First-principles data

At the DFT (r2SCAN) level, LaMn2Si2B (P4/mmm) shows a mean Bader charge (La) of 1.46 e, a mean Bader charge (Mn) of 0.51 e, a mean Bader charge (Si) of -0.78 e and a mean Bader charge (B) of -0.91 e.
At the DFT (PBEsol) level, MoMn₅ (C2/m, No. 12) shows a lowest optical phonon at the zone centre (negative if imaginary) of 27.20 cm⁻¹.